crystal, symmetry, theory, result
CaMgSn5, Cmmm, r2SCAN, ε1 at 633 nm -21; imaginary dielectric function ε2(633 nm) 24
zirconium iridium carbide Zr3IrC, Cmcm, r2SCAN, ε1 at 633 nm 0.36; imaginary dielectric function ε2(633 nm) 21
Sr2MgAl intermetallic, Fm-3m, r2SCAN, ε1 at 633 nm -5.3; imaginary dielectric function ε2(633 nm) 19
Sc2PtAu6 intermetallic, C2/m, r2SCAN, ε1 at 633 nm 1.4; imaginary dielectric function ε2(633 nm) 18
barium ytterbium magnesium arsenide BaYbMgAs2, Cmc2_1, r2SCAN+rVV10, ε1 at 633 nm 9.9; imaginary dielectric function ε2(633 nm) 2.5
cobalt silicide Co5Si3, P6_3/mcm, r2SCAN, imaginary dielectric function ε2(633 nm) 20
TiCoCuGa intermetallic, F-43m, r2SCAN, ε1 at 633 nm 1.1; imaginary dielectric function ε2(633 nm) 16
Y3IrAl3Sn2 intermetallic, P-62m, r2SCAN, ε1 at 633 nm 9.5; imaginary dielectric function ε2(633 nm) 19